Simulation summary

Compound  Case  Method  Interlayer binding energy of the bilayer [J/m²]
boron monoselenide  2D slab, two monolayers stacked with a 180° twist, selenium over hollow sites  rVV10  0.340